Simulation summary

C6H12CaMnO12 (C2/c)
functional: r²SCAN+U+rVV10 shifted to the HSE06 gap
onset of direct absorption at 1 per μm: 6.26 eV
calculated onset above band gap: 1.77 eV
onset of direct absorption at 10 per μm: 7.01 eV
direct absorption at 589 nm: 0.00 per μm
efficiency of an ideal solar cell 0.5 μm thick by direct absorption: 0.0 %